First-principles data

1. CaYMn2O6 in Pmn21: r2SCAN+U relative change in magnetic moment per unit volumetric strain, (dM/M)/(dV/V) 0.46, bulk modulus under hydrostatic loading 187 GPa
2. double perovskite Ba2MnReO6: r2SCAN+U relative change in magnetic moment per unit volumetric strain, (dM/M)/(dV/V) 0.24
3. Ti2CrMn5B2 in P4/mbm, tetragonal: r2SCAN relative change in magnetic moment per unit volumetric strain, (dM/M)/(dV/V) 2.30, bulk modulus under hydrostatic loading 135 GPa
4. TiTa2Mn3 in P4/mmm, tetragonal: r2SCAN relative change in magnetic moment per unit volumetric strain, (dM/M)/(dV/V) 6.30, bulk modulus under hydrostatic loading 223 GPa